Computed values

Calculations on an AgCu2TaSe4(101) slab [P-42m] (terminated by a half layer of AgCuSe2, with Se beneath) with r2SCAN+rVV10 yield a scalar surface stress ½ Tr f (positive if tensile) of 0.0 N/m.
Calculations on Ba4GeBi4 [P42/nmc] with r2SCAN+rVV10 yield a formation energy from the elements of -0.9 eV/atom.